Computed values

Compound, Space group, Method, Result
tetragonal S4SnZn2, "P-42m, No. 111", r2SCAN meta-GGA, d_NN(Zn–S) 2.34 Å; d_NN(Sn–S) 2.42 Å
hexagonal CoSc6Te2, "P-62m, No. 189", r2SCAN meta-GGA, d_NN(Sc–Co) 2.62 Å; d_NN(Sc–Te) 3.03 Å
cubic AgInMgPd, "F-43m, No. 216", r2SCAN meta-GGA, d_NN(Mg–Ag) 2.84 Å; d_NN(Mg–Pd) 2.84 Å; d_NN(Pd–In) 2.84 Å
rhombohedral Fe3O8, "R-3m, No. 166", r²SCAN+U, NN O–O separation 1.38 Å; d_NN(Fe–O) 1.93 Å
monoclinic C16H9N3O2, "Cc, No. 9", r²SCAN+rVV10, d_NN(C–H) 1.08 Å; d_NN(C–O) 1.22 Å; NN N–N separation 1.30 Å; d_NN(C–N) 1.35 Å; NN C–C separation 1.38 Å
Y2Pd, Pnma, r2SCAN meta-GGA, d_NN(Y–Pd) 2.79 Å
orthorhombic Ca2Pd, "Pnma, No. 62", r2SCAN meta-GGA, d_NN(Ca–Pd) 2.95 Å
monoclinic CuSr2, "C2/m, No. 12", r²SCAN+rVV10, NN Cu–Cu separation 2.46 Å; d_NN(Sr–Cu) 3.11 Å